Calculated properties

1. rhombohedral magnesium manganese indium selenide MgMnIn₄Se₈ (R3m): r2SCAN+rVV10 volume of the unit cell (hexagonal axes, Z = 3) 1071 Å³, volume per atom 25.51 Å³
2. hexagonal Sr-Ag-Zn-Hg compound Sr₂Ag₈ZnHg (P6̄m2): optB88-vdW volume of the unit cell (12 atoms) 267.3 Å³